GGA-PBE gives TiVO$_{4}$ (I$\bar{4}$m2) a conventional cell volume (12 atoms) of 136.2 Å³.
r²SCAN gives heazlewoodite (Ni$_{3}$S$_{2}$) a conventional cell volume (hexagonal axes, Z = 3) of 197.0 Å³.
rev-vdW-DF2 gives TaPdTe$_{3}$S (P3m1) a conventional cell volume of 150.8 Å³, a number of formula units Z of 1 and a volume per atom of 25.13 Å³.
r²SCAN predicts that SrB2O4 (Cc) has a conventional cell volume (28 atoms) of 309.4 Å³ and a volume per atom of 11.05 Å³.
PET-OMAD-S (machine-learned potential) predicts that Heusler ZrPd$_{2}$In has a conventional cell volume of 278.6 Å³, a number of formula units Z of 4 and a volume per atom of 17.41 Å³.
HSE predicts that BaLa2Co (R3m) has a conventional cell volume (hexagonal axes, Z = 3) of 454.4 Å³.
r²SCAN predicts that RhFe$_{7}$ (Fm$\bar{3}$m) has a conventional cell volume (Z = 4) of 401.4 Å³.
HSE gives BaCdGa4O8 (Imm2) a conventional cell volume of 385.6 Å³, a number of atoms in the cell of 28 and a volume per atom of 13.77 Å³.
GGA-PBEsol gives GeSb$_{2}$Se$_{2}$Te$_{2}$ (Imm2) a conventional cell volume (14 atoms) of 399.5 Å³ and a volume per atom of 28.54 Å³.
r²SCAN gives CaBeAsF (P4/nmm) a conventional cell volume (Z = 2) of 124.0 Å³.
MACE-MPA-0 (machine-learned potential) gives TaNbWMo (I4/mmm) a conventional cell volume of 272.1 Å³ and a number of atoms in the cell of 16.
DFT-LDA predicts that zinc-blende ZnO has a conventional cell volume of 92.02 Å³ and a number of atoms in the cell of 8.